DFT results

| Crystal | Space group | Theory | Result |
|---|---|---|---|
| monoclinic CaGeSiO5 | #15 | r²SCAN with spin–orbit coupling | valence-band spin splitting 0.00 meV; valence-band spin-splitting coefficient α 0.00 eV Å; CB spin splitting 0.00 meV; spin-splitting coefficient α for conduction electrons 0.00 eV Å |
| Sr5SnSe6 | C2/m | r²SCAN with spin–orbit coupling | valence-band spin splitting 0.00 meV; valence-band spin-splitting coefficient α 0.00 eV Å; CB spin splitting 0.00 meV; spin-splitting coefficient α for conduction electrons 0.00 eV Å |
| monoclinic CaOBr2 | #8 | r²SCAN with spin–orbit coupling | valence-band spin splitting 6 meV; valence-band spin-splitting coefficient α 0.14 eV Å; CB spin splitting 4 meV; spin-splitting coefficient α for conduction electrons 0.06 eV Å |
| K3AgH4 | Imm2 | r²SCAN with spin–orbit coupling | valence-band spin splitting 4 meV; CB spin splitting 0.00 meV; spin-splitting coefficient α for conduction electrons 0.06 eV Å |
| Sr5Ga2As6 | Pbam | r²SCAN with spin–orbit coupling | valence-band spin splitting 0.00 meV; valence-band spin-splitting coefficient α 0.00 eV Å; CB spin splitting 0.00 meV; spin-splitting coefficient α for conduction electrons 0.00 eV Å |
| scheelite-type strontium chromate | - | r²SCAN with spin–orbit coupling | valence-band spin splitting 0.00 meV; valence-band spin-splitting coefficient α 0.00 eV Å; CB spin splitting 0.00 meV; spin-splitting coefficient α for conduction electrons 0.00 eV Å |
| monoclinic strontium pyrovanadate | #12 | r²SCAN with spin–orbit coupling | valence-band spin splitting 0.00 meV; valence-band spin-splitting coefficient α 0.00 eV Å; CB spin splitting 0.00 meV; spin-splitting coefficient α for conduction electrons 0.00 eV Å |
| monoclinic HgCdS2 | #11 | r²SCAN with spin–orbit coupling | valence-band spin splitting 0.00 meV; valence-band spin-splitting coefficient α 0.00 eV Å; CB spin splitting 0.00 meV; spin-splitting coefficient α for conduction electrons 0.00 eV Å |